Calculated properties

We ran Boltzmann equation in PBEsol on tetragonal CuHg₂AlTe₄ (I-4) (temperature: 300, grain: 20) and found that its mean width of the phonons, as a share of their frequency, at 300 K by the Boltzmann equation in PBEsol is 3.44 % and its share of the lattice thermal conductivity that is tunnelling between modes at 300 K by the Boltzmann equation in PBEsol is 3.47 %.